Calculated properties

Compound & Symmetry & Functional & Result \\
\hline
CuFeSc2O5 & Pmma & r2SCAN+U & volume of the conventional unit cell 215.5 Å³; number of atoms in the cell 18 \\
tetragonal BaPd$_2$P$_4$ & #139 & r2SCAN-L & cell volume 283.0 Å³; number of formula units Z 2 \\
tetragonal WGe & #129 & DFT-PBEsol & volume of the unit cell 60.26 Å³; number of atoms in the cell 4 \\
rhombohedral HfTiFe$_3$As$_2$ & #160 & DFT-PBEsol & unit cell volume (hexagonal axes, Z = 3) 280.3 Å³ \\
zinc-blende AlP & F-43m & DFT-PBEsol & conventional cell volume 163.5 Å³; number of atoms in the cell 8; volume per atom 20.43 Å³ \\
TiIn7Ga8Sb16 & I-42m & r2SCAN+rVV10 & cell volume V (Z = 2) 2001 Å³ \\
V4CN & P-3m1 & DFT-HSE06 & unit cell volume 61.93 Å³; number of atoms in the cell 6 \\
Y3ZrN4 & Cmmm & PET-OMat-S (machine-learned potential) & unit cell volume (Z = 2) 222.4 Å³ \\
Ti3Al2C4 & R-3m & DFT-r2SCAN & conventional cell volume (hexagonal axes) 286.2 Å³; number of formula units Z 3; volume per atom 10.60 Å³ \\
monoclinic RbLiPbO$_3$ & #11 & DFT-r2SCAN & unit-cell volume (Z = 2) 191.0 Å³; volume per atom 15.92 Å³ \\
A15 trimolybdenum silicide & #223 & DFT-r2SCAN & cell volume V 116.6 Å³; number of formula units Z 2 \\
elpasolite Cs$_2$KCrF$_6$ & - & MACE-MPA-0 (machine-learned potential) & volume of the conventional unit cell (40 atoms) 795.5 Å³ \\
La2IrAgSb2 & R3m & DFT-PBE & unit-cell volume (hexagonal axes) 503.7 Å³; number of formula units Z 3 \\
tetragonal BaEuTi$_2$O$_6$ & #121 & DFT (LDA) & unit cell volume (Z = 2) 234.6 Å³; volume per atom 11.73 Å³ \\
Sr2(CN2)ICl & Cm & DFT-r2SCAN & cell volume V (14 atoms) 352.2 Å³ \\
rutile-type silica & - & DFT (LDA) & cell volume V 45.64 Å³; number of atoms in the cell 6; volume per atom 7.607 Å³ \\